With r2SCAN+rVV10, we obtain for Ba2YIn2Bi4 in C2/m, #12 a wavelength (dip in reflectance) of 740 nm and a reflectance (dip in reflectance) of 40 %.

Calculations on BaPd2As2 in I4/mmm, #139 with DFT-r2SCAN yield a wavelength (dip in reflectance) of 470 nm and a reflectance (dip in reflectance) of 34 %.

With DFT-r2SCAN, we obtain for CaRuGe2 in P21/m, #11 a wavelength (dip in reflectance) of 600 nm and a reflectance (dip in reflectance) of 42 %.